Simulation summary

PBEsol gives monoclinic WBaN3 (C2/m) an E_form of -0.73 eV/atom.

r²SCAN+rVV10 predicts that P63/mmc C(0001) on R-3m CsICl2(11-20) (remark: this method failed a lab check: work of separation) has a work of separation (WoS) of 0.257 J/m².